## Pd₂NiPtGe₄ (Pm)
SevenNet-l3i5 (machine-learned potential) results
volume of the conventional unit cell: 127.6 Å³
number of formula units Z: 1

## Cu3SnSb (P21/m)
PET-OMat-S (machine-learned potential) results
volume of the conventional unit cell (10 atoms): 174.5 Å³

## CsCe₂S₆ (Immm)
r2SCAN+rVV10 results
volume of the conventional unit cell (Z = 2): 515.0 Å³

## rock-salt TmAs (Fm-3m)
GGA-PBEsol results
volume of the conventional unit cell: 181.0 Å³
number of atoms in the cell: 8
volume per atom: 22.63 Å³

## Ta₂O₅ (Pmmn)
r²SCAN results
volume of the conventional unit cell: 193.4 Å³
number of formula units Z: 2

## Nb₃Mo (P4/mmm)
GGA-PBEsol results
volume of the conventional unit cell: 67.25 Å³
number of formula units Z: 1
volume per atom: 16.81 Å³

## Sr₃W₂O₉ (R3̄m)
SOGGA results
volume of the conventional unit cell (hexagonal axes): 530.9 Å³
number of formula units Z: 3

## RbPdIO₆ (P312)
r²SCAN results
volume of the conventional unit cell: 147.7 Å³
number of atoms in the cell: 9
volume per atom: 16.41 Å³

## HfTiCu (P4/nmm)
HISS+SOC results
volume of the conventional unit cell (Z = 2): 102.0 Å³

## Zn₃Mg₂S₄Se (I4̄m2)
SevenNet-l3i5+D3(BJ) (machine-learned potential) results
volume of the conventional unit cell (20 atoms): 423.9 Å³

## WTi₂IrO₈ (Cmm2)
GGA-PBEsol results
volume of the conventional unit cell (24 atoms): 256.7 Å³

## SiAs (P63/mmc)
r²SCAN results
volume of the conventional unit cell: 191.6 Å³
number of formula units Z: 4
volume per atom: 23.95 Å³